Computed values

compound; space group; case; theory; result
Ruddlesden-Popper Ba2ZrO4; I4/mmm, No. 139; electrons in the conduction band; HSE06 with spin–orbit coupling; "Seebeck coefficient at 600 K (doping 1e+18 per cm³) -580 μV/K; Seebeck coefficient at 600 K (doping 1e+19 per cm³) -382 μV/K; Seebeck coefficient at 600 K (doping 1e+20 per cm³) -186 μV/K; Seebeck coefficient at 600 K (doping 1e+21 per cm³) -48 μV/K"
Ca4BiSbS; Cmcm, No. 63; -; r2SCAN+rVV10; "quadrupole coupling size (Sb) 155 MHz; highest NQR line (Sb) 46.4 MHz; field gradient Vzz (S) 4.28 ×10²¹ V/m²; field gradient's asymmetry (S) 0.00; quadrupole coupling size (S) 7.19 MHz; highest NQR line (S) 3.59 MHz"